hybrid DFT (HSE06) predicts that Sn4Cu2In [R-3m] has a unit cell volume (hexagonal axes, 21 atoms) of 487.9 Å³. HISS gives Co2ScBSi [Fmm2] a cell volume V (20 atoms) of 226.9 Å³ and a volume per atom of 11.34 Å³. DFT (r2SCAN) predicts that Hf3TaAl2C2 [P3m1] has a unit cell volume (Z = 1) of 126.9 Å³. r²SCAN+SOC predicts that Au5Rb [P6/mmm] has a unit cell volume (Z = 1) of 130.7 Å³ and a volume per atom of 21.78 Å³. DFT (PBEsol) gives ZrHfB4 [P6/mmm] a unit cell volume of 59.45 Å³ and a number of formula units Z of 1. GAM predicts that SrRh2Ga2 [Fddd] (remark: doubtful: it relaxed to a cell whose proportions differ from the given one's by over 8%) has a unit cell volume of 848.7 Å³ and a number of atoms in the cell of 40. MACE-MPA-0 (machine-learned potential) gives MnFeBaP2 [I-4m2] a volume of the unit cell of 183.1 Å³ and a number of atoms in the cell of 10. DFT (PBE) predicts that AlAuSe2 [R3m] has a unit cell volume (hexagonal axes) of 323.4 Å³ and a number of atoms in the cell of 12. B1WC gives Al2MgO4 spinel a cell volume (56 atoms) of 522.3 Å³. optB88-vdW gives MoNbB2 [Amm2] a volume of the unit cell (Z = 2) of 87.62 Å³. DFT (PBEsol) predicts that Zn5SSe2Te2 [R3m] has a unit-cell volume (hexagonal axes) of 716.0 Å³ and a number of formula units Z of 3. r²SCAN+SOC predicts that Na2AgTlBr2Cl4 [P1] has a volume of the unit cell (Z = 1) of 266.3 Å³. PET-MAD-S 1.6 (machine-learned potential) predicts that Al2CuPt [Cmme] has a unit cell volume of 220.1 Å³ and a number of atoms in the cell of 16. DFT (PBEsol) gives GeZr2O6 [C222] a volume of the conventional unit cell (Z = 2) of 400.1 Å³ and a volume per atom of 22.23 Å³. r²SCAN+D3(BJ) gives C10Br8 [P2_1/c] a volume of the conventional unit cell (36 atoms) of 768.8 Å³. DFT (r2SCAN) gives Na4AlGa3O8 [P1] a volume of the unit cell of 206.5 Å³, a number of formula units Z of 1 and a volume per atom of 12.91 Å³.